Calculated properties

- PtSe₄Te (P1̄, #2), 2D slab, number of layers: 1: rVV10 cleavage energy 0.45 J/m²
- Nb₂S₈SnTi (C2, #5), 2D slab, 2-layer stack: BEEF-vdW cleavage energy 0.19 J/m²
- SiP (R-3m), sheet, 3 layers: vdW-DF2 cleavage energy 0.35 J/m²
- ordered GaSe₀.₅S₀.₅ (Pmn2₁, #31), 2D slab, number of layers: 1: HSE06+D3 cleavage energy 0.19 J/m²
- Bi₂Sb₄SeTe₈ (Cm, #8), 2D slab, number of layers: 1: HSE06+D3 cleavage energy 0.25 J/m²
- zirconium monotelluride (P4/nmm, #129), 2D slab, number of layers: 1: rVV10 cleavage energy 0.59 J/m²
- GeO₆Pd₂ (C2/m, #12), 2D slab, 3-layer stack: rVV10 cleavage energy 0.48 J/m²
- Ge₄SSe₂Te (Pm, #6), 2D slab, 2-layer stack: rVV10 cleavage energy 0.53 J/m²